tetragonal HfNbSi2As2 [P4mm] / DFT (r2SCAN) / unit cell volume (6 atoms): 101.3 Å³ / volume per atom: 16.89 Å³
monoclinic Ho5S7 [C2/m] / DFT (r2SCAN) / volume of the conventional unit cell (24 atoms): 536.9 Å³